{"compound": "triclinic KUH2Br8", "space_group": "P-1", "method": "r²SCAN+rVV10", "sizes of spin moments (with spin-orbit coupling, U) [μB]": 1.10}
{"compound": "orthorhombic SrAg7Zn5", "space_group": "Imm2", "method": "DFT-r2SCAN", "interband ε2 (0.5 eV)": 108, "interband ε2 (0.75 eV)": 66, "interband ε2 (1 eV)": 42, "interband ε2 (1.25 eV)": 35, "interband ε2 (1.5 eV)": 23, "interband ε2 (2 eV)": 11}
{"compound": "SrRhAs", "space_group": "P63/mmc", "method": "PET-OMat-S (machine-learned potential)", "lowest optical phonon at the zone centre (negative if imaginary) [cm⁻¹]": 58.38}
{"compound": "triclinic AgHg2NpO6", "space_group": "P-1", "method": "r²SCAN + spin-orbit coupling", "valence spin splitting [meV]": 0.00, "valence spin splitting coefficient α [eV Å]": 0.00, "conduction spin splitting [meV]": 0.00, "conduction spin splitting coefficient α [eV Å]": 0.00}
{"compound": "trigonal Pt4Cu3Al2", "space_group": "P-3m1", "method": "DFT-r2SCAN", "states at Fermi level with spin-orbit coupling [per eV per atom]": 0.21, "cohesive energy with spin-orbit coupling [eV/atom]": 4.98}
{"compound": "hexagonal DyZn5", "space_group": "P6/mmm", "method": "DFT-r2SCAN", "resistivity times mean free path along worst axis [×10⁻¹⁶ Ω m²]": 15.5}
{"compound": "tetragonal Sn8PbSi", "space_group": "I-4", "method": "DFT-HSE06", "lowest optical phonon at the zone centre (negative if imaginary) [cm⁻¹]": 48.09}
{"compound": "tetragonal La5AsS4", "space_group": "I4/mmm", "method": "r²SCAN+rVV10", "band centre from the Fermi level (filled shells, As 4p) [eV]": -2.62, "electrons per atom (filled shells, S 3p)": 4.5, "band centre from the Fermi level (filled shells, S 3p) [eV]": -4.59}
{"compound": "tetragonal HfTiMnRh", "space_group": "P4mm", "method": "DFT-r2SCAN", "formation energy [eV/atom]": -0.54}
{"compound": "hexagonal Sc3CuAl3Ge2", "space_group": "P-62m", "method": "DFT-r2SCAN", "unscreened plasma energy of free electrons [eV]": 3.52, "least unscreened plasma energy over polarisations [eV]": 2.89, "lowest plasmon [eV]": 16.01, "sunlight absorbed by an opaque piece [%]": 45, "daylight through a 10 nm film [%]": 20, "width of hyperbolic range [eV]": 0.00}
{"compound": "La2O3-HfO2 glass (molar ratio 39.9:60.1)", "method": "r²SCAN+rVV10", "remark": "a learned potential made the glass", "Cahill-Pohl minimum thermal conductivity at 300 K [W/(m K)]": 0.76, "Cahill-Pohl minimum thermal conductivity at high temperature [W/(m K)]": 0.82, "longitudinal speed of sound [km/s]": 4.47, "transverse speed of sound [km/s]": 2.23}
{"compound": "P-3m1 NiTe2 (0001) with a Pm-3m YZn (111) overlayer", "method": "r²SCAN+rVV10", "work of separation [J/m²]": 2.19, "shortest distance across [Å]": 2.66, "contact potential [eV]": -2.06}
{"compound": "orthorhombic SmCoO3", "space_group": "Pnma", "system": "(121) facet, terminated by 4 O over O", "method": "r²SCAN+U", "surface energy [J/m2]": 1.70}
{"compound": "monoclinic Ca2Mn3O8", "space_group": "C2/m", "system": "(110) facet, terminated by O over O and Ca", "method": "r²SCAN+U", "moment within spheres of topmost atoms (Mn) [μB]": 2.39}
{"compound": "BeHg2Te3", "space_group": "P3m1", "method": "DFT-r2SCAN", "lowest optical phonon at the zone centre (negative if imaginary) [cm⁻¹]": 17.99, "mean lattice thermal conductivity at 300 K [W/(m K)]": 0.738, "lattice thermal conductivity across the c axis at 300 K [W/(m K)]": 0.800, "lattice thermal conductivity along the c axis at 300 K [W/(m K)]": 0.615, "mean lattice thermal conductivity at 300 K with a single isotope of each element [W/(m K)]": 0.741}
{"compound": "tetragonal Al2CO", "space_group": "I-42d", "method": "GAM", "lowest optical phonon at the zone centre (negative if imaginary) [cm⁻¹]": 254.7, "mean electronic relative permittivity": 5.259, "long-wavelength refractive index (mean over directions)": 2.293, "birefringence (extraordinary less ordinary index)": -0.029, "measured": "Al2CO (hexagonal, P63mc): refractive index = 2.16 (at 589 nm, along c)"}
{"compound": "Sr6RhPt", "space_group": "P-31c", "method": "DFT-r2SCAN", "permittivity at 633 nm (ε1)": -5.4, "permittivity at 633 nm (ε2)": 8.5}
{"compound": "monoclinic Rb2Ce2USe6", "space_group": "C2/m", "method": "r²SCAN+rVV10", "magnetisation [T]": 0.12}
{"compound": "Ca2Mg3In2", "space_group": "C2/m", "method": "DFT-r2SCAN", "states at the Fermi level [per eV per atom]": 0.39}
{"compound": "cubic Ca6TiO8", "space_group": "Fm-3m", "method": "r²SCAN+U (on a learned potential's structures, which DFT didn't relax again where its forces were small, with any size correction from that potential's own relaxations)", "migration barrier for interstitial Cu along the easiest path [eV]": 3.302}
{"compound": "tetragonal TaNi4Al5", "space_group": "P4/mmm", "method": "DFT-r2SCAN", "calculated band gap with spin-orbit coupling [eV]": 0.00}
{"compound": "orthorhombic Ca5TaN5", "space_group": "Pbcm", "method": "DFT-r2SCAN", "shear modulus [GPa]": 47, "Young's modulus [GPa]": 120}
{"compound": "orthorhombic RuGa2", "space_group": "Fddd", "method": "DFT-r2SCAN", "gap slope with pressure [meV/GPa]": 2.4, "calculated gap slope with log volume [eV]": -0.42, "calculated least direct gap slope with log volume [eV]": -1.91, "hydrostatic bulk modulus [GPa]": 176}
{"compound": "Y5Sn4", "space_group": "P63/mcm", "method": "DFT-r2SCAN", "mean Bader basin volume (Y) [Å³]": 18.3, "mean Bader basin volume (Sn) [Å³]": 39.4}
{"compound": "BaAg2OsBr8", "space_group": "P-1", "method": "r²SCAN+rVV10", "hole density of states mass [m_e]": 4.6, "effective density of valence states at 300 K [per cm³]": 2.5e+20, "distance to the next valence band of its spin [eV]": 0.23}
{"compound": "monoclinic KBiTiO4", "space_group": "P2_1/c", "method": "DFT-r2SCAN", "field gradient Vzz (K) [×10²¹ V/m²]": 0.95, "field gradient's asymmetry (K)": 0.30, "quadrupole coupling size (K) [MHz]": 1.38, "highest NQR line (K) [MHz]": 0.702, "field gradient Vzz (Bi) [×10²¹ V/m²]": -33.0, "field gradient's asymmetry (Bi)": 0.31}
{"compound": "In3AlP2Sb2", "space_group": "Amm2", "system": "-2% uniaxial strain along [100]", "method": "DFT-r2SCAN", "volume [Å³/atom]": 28.4}
{"compound": "Cd (0001)–corundum-type Al2O3 (11−20) interface", "method": "r²SCAN+rVV10", "remark": "this method failed a lab check: a work of adhesion's change between two substrates", "work of separation [J/m²]": 0.59, "work of adhesion (at most twice the metal's surface energy) [J/m²]": 0.59, "contact angle [degrees]": 74}
{"compound": "cubic LiFeSi2", "space_group": "Fm-3m", "system": "(331) facet, NSP calculation", "method": "DFT-r2SCAN", "surface energy [J/m2]": 0.93}
{"compound": "Hf2Ni3PdAl2", "space_group": "P3m1", "method": "DFT-r2SCAN", "nearest neighbours (Ni–Al) [Å]": 2.44, "nearest neighbours (Pd–Al) [Å]": 2.52, "nearest neighbours (Hf–Ni) [Å]": 2.62}
{"compound": "orthorhombic BaCl2·H2O", "space_group": "Pnma", "system": "hydrogen vacancy, direct coordinates 0.08 0.25 0.66, Wyckoff symbol 4c", "method": "r²SCAN with HSE06 band edges", "unpaired electrons (charge +1)": 0.00, "unpaired electrons (charge 0)": 1, "unpaired electrons (charge -1)": 0.00}
{"compound": "tetragonal Zr12RhIn3", "space_group": "P4/mmm", "method": "DFT-r2SCAN", "colour CIELAB (L*)": 81, "colour CIELAB (a*)": 0.00, "colour CIELAB (b*)": 5, "colour CIELAB (C*)": 5}